First-principles data

r2SCAN predicts that Sr₄RhSn in C2/c, No. 15 has a unit-cell volume of 866.9 Å³ and a number of atoms in the cell of 24. WC gives TiNiZnIn in F-43m a unit-cell volume (16 atoms) of 237.2 Å³. r2SCAN gives Rh₂Sn₃Pb in Fmm2, No. 42 a unit-cell volume of 487.9 Å³, a number of formula units Z of 4 and a volume per atom of 20.33 Å³. r2SCAN+D3 gives BaCe₃O₄Cl₄ in P4mm, No. 99 a unit-cell volume (12 atoms) of 231.8 Å³ and a volume per atom of 19.32 Å³. r2SCAN predicts that InGa4As2N2Sb in Cm has a unit-cell volume of 389.8 Å³, a number of atoms in the cell of 20 and a volume per atom of 19.49 Å³. r2SCAN predicts that RbGeH₃ (rubidium germyl) in R3m, No. 160 has a unit-cell volume (hexagonal axes) of 271.6 Å³ and a number of formula units Z of 3. r2SCAN+rVV10 gives C8H10N4 in P21/c a unit-cell volume (Z = 2) of 356.0 Å³. r2SCAN gives Rb₂CuAuSe₄ in P4₂/mnm, No. 136 a unit-cell volume of 466.4 Å³ and a number of atoms in the cell of 16. HSE06+D3 gives As2O3 in I-43d a unit-cell volume (Z = 8) of 633.6 Å³ and a volume per atom of 15.84 Å³. PET-OMAD-S (machine-learned potential) predicts that In₄PN₃ in P4̄3m, No. 215 has a unit-cell volume (8 atoms) of 141.6 Å³. PBEsol+D3(BJ) gives BAl₂P₃ in Imm2, No. 44 a unit-cell volume (12 atoms) of 203.8 Å³. r2SCAN predicts that PbYO₂Cl in I4mm, No. 107 has a unit-cell volume (10 atoms) of 195.8 Å³. LDA gives W4MoC5 in Amm2 a unit-cell volume of 203.3 Å³ and a number of formula units Z of 2. PET-OMat-S (machine-learned potential) gives CCTO (calcium copper titanium oxide) a unit-cell volume of 414.4 Å³ and a number of formula units Z of 2. r2SCAN predicts that Ca3BN3 in P4/mmm has a unit-cell volume (Z = 1) of 101.9 Å³ and a volume per atom of 14.55 Å³. r2SCAN predicts that Mg₃Cu₄Al in I4/mmm, No. 139 has a unit-cell volume (16 atoms) of 231.9 Å³. r2SCAN+U+rVV10 predicts that MnTaO₄ in P1̄, No. 2 has a unit-cell volume of 131.3 Å³ and a number of formula units Z of 2. r2SCAN+rVV10 gives LiGa(NH₂)₄ in P2₁, No. 4 a unit-cell volume (Z = 2) of 236.9 Å³. HSE06 predicts that K₂TcOF₄ in P4/mmm, No. 123 has a unit-cell volume (Z = 1) of 140.7 Å³. AM05 gives Cu₄Zn₅ in I4/mmm, No. 139 a unit-cell volume (Z = 2) of 220.7 Å³. PBEsol predicts that ScAlO3 perovskite in Pnma has a unit-cell volume of 185.5 Å³ and a number of atoms in the cell of 20. r2SCAN gives Ba₃TiO₅ in P6₃mc, No. 186 a unit-cell volume of 355.7 Å³, a number of formula units Z of 2 and a volume per atom of 19.76 Å³. r2SCAN+rVV10 gives YNi₂Ga in Pnma, No. 62 a unit-cell volume of 251.2 Å³, a number of formula units Z of 4 and a volume per atom of 15.70 Å³. PBEsol gives BaInCu₂ in R3m, No. 160 a unit-cell volume (hexagonal axes, Z = 3) of 291.1 Å³ and a volume per atom of 24.25 Å³.